Computed values

- PbTe0.114S0.886 (space group Fm-3m), random alloy: HSE06 hybrid DFT calculated gap bowing -0.03 eV